Computed values

| compound | symmetry | system | functional | result |
|---|---|---|---|---|
| hcp Re | P6₃/mmc, hexagonal | (0001) surface | r2SCAN+rVV10 | surface energy 3.21 J/m² |
| SnBiSbTe4 | P2/m | sheet, 2 layers | rVV10 | cleavage energy 0.41 J/m² |